With r2SCAN with HSE06 band edges, we obtain for a H_i center in CaZn(CO3)2 in R-3, no. 148 (in the growth that favours it most) an E_f(q = +1, E_F = E_VBM) of -1.40 eV and an E_f(q = -1, E_F = E_VBM) of 4.94 eV.